Calculated properties

Ag1 In1 Zr1 in P-6m2 / HSE06 / calculated electronic band gap: 0.00 eV